Simulation summary

TiCoNiSi₂ (I4̄m2); PET-OMat-S (machine-learned potential); unit cell volume (10 atoms) 128.7 Å³
W₂C (R3̄m); r2SCAN; volume of the conventional unit cell (hexagonal axes) 111.2 Å³; number of formula units Z 3
RbBaSiO₃(OH) (P2₁); r2SCAN; unit-cell volume 253.4 Å³; number of formula units Z 2; volume per atom 15.84 Å³
Pt3Zn3SnSb (Pmm2); PET-MAD-S 1.6 (machine-learned potential) (remark: doubtful: it relaxed to a cell whose proportions differ from the given one's by over 8%); volume of the unit cell 137.3 Å³; number of atoms in the cell 8
PdAgB2F8 (P-3m1); SevenNet-l3i5 (machine-learned potential); unit-cell volume 180.5 Å³; number of formula units Z 1
BeGa2SiN4 (I-42m); PBEsol; unit cell volume 157.1 Å³; number of atoms in the cell 16
AuInS₂ (I4̄2d); r2SCAN; unit cell volume 386.7 Å³; number of atoms in the cell 16
Co3Cu5 (P4/mmm); r2SCAN; unit cell volume 90.20 Å³; number of formula units Z 1
Li₃NdBi₂ (P3̄m1); r2SCAN; volume of the unit cell 142.4 Å³; number of atoms in the cell 6
GaTaO3 (R3m); r2SCAN; volume of the unit cell (hexagonal axes, 15 atoms) 192.0 Å³
IrCuAl₆ (P6̄m2); PBEsol; cell volume 122.0 Å³; number of formula units Z 1; volume per atom 15.25 Å³
ordered Mg₀.₅Cd₀.₅S (R3̄m); r2SCAN; unit-cell volume (hexagonal axes) 227.4 Å³; number of atoms in the cell 12
CsCl-type YAl; SevenNet-0 (machine-learned potential); conventional cell volume 46.92 Å³; number of formula units Z 1; volume per atom 23.46 Å³
MgCdSe2 (P4/mmm); HSE06; volume of the unit cell (4 atoms) 87.49 Å³
IrTa₇Nb₇ReO₄₀ (P1); r²SCANh; cell volume V (Z = 1) 990.1 Å³
SbCl2F3 (Cm); r²SCAN+D4; unit cell volume (Z = 2) 256.0 Å³; volume per atom 21.33 Å³
TaO (Pm3̄m); PBEsol; unit cell volume 73.62 Å³; number of formula units Z 3
Mg₂InC (C2/m); r2SCAN; conventional cell volume (48 atoms) 846.2 Å³
Nb2Pt5Al (Pmmm); PBEsol; volume of the unit cell (Z = 1) 123.0 Å³; volume per atom 15.38 Å³
YNi₄Si (Cmmm); PBEsol; conventional cell volume (Z = 2) 157.6 Å³; volume per atom 13.13 Å³
Cs₂MgH₄ (I4/mmm); r²SCANh; unit cell volume (14 atoms) 273.8 Å³
InB₃P₂As₂ (Cm); GAM; volume of the conventional unit cell (Z = 2) 253.1 Å³
VN (P4/nmm); PBE; unit cell volume 34.97 Å³; number of formula units Z 2
RuAl (P6̄m2); LDA; unit cell volume (2 atoms) 26.86 Å³
SrBe₃O₄ (P6̄2c); r2SCAN; conventional cell volume (16 atoms) 162.5 Å³; volume per atom 10.16 Å³
Ba₂CaRuSe₆ (C2/m); PET-OMat-S (machine-learned potential); unit cell volume (Z = 2) 563.2 Å³
Ba₂PtSn₂ (C2/m); r2SCAN; unit cell volume (Z = 4) 648.8 Å³
Na₂Te (P6₃/mmc); PBE; unit cell volume (6 atoms) 170.4 Å³; volume per atom 28.40 Å³
Mo₆Cr₇ (R3̄m); r2SCAN; unit cell volume (hexagonal axes, Z = 3) 525.3 Å³; volume per atom 13.47 Å³
inverse spinel NiCo₂O₄ (Imma); r²SCAN+U; cell volume (Z = 4) 262.1 Å³; volume per atom 9.360 Å³
NbSiSb (P4/nmm); HSE06; volume of the unit cell (6 atoms) 107.8 Å³
MgCr₅S₈ (I4̄m2); r2SCAN; cell volume 516.6 Å³; number of atoms in the cell 28; volume per atom 18.45 Å³